Computed values

r2SCAN meta-GGA gives ZnAl10O16 in R3m a vibrational entropy (50 K) of 5 J/(mol K), a vibrational entropy (100 K) of 35 J/(mol K), a vibrational entropy (200 K) of 162 J/(mol K), a vibrational entropy (298 K) of 308 J/(mol K), a vibrational entropy (600 K) of 675 J/(mol K) and a vibrational entropy (1000 K) of 991 J/(mol K).

r²SCAN+rVV10 predicts that Ba4OI6 in P6_3mc has a vibrational entropy (50 K) of 126 J/(mol K), a vibrational entropy (100 K) of 270 J/(mol K), a vibrational entropy (200 K) of 441 J/(mol K), a vibrational entropy (298 K) of 547 J/(mol K), a vibrational entropy (600 K) of 736 J/(mol K) and a vibrational entropy (1000 K) of 876 J/(mol K).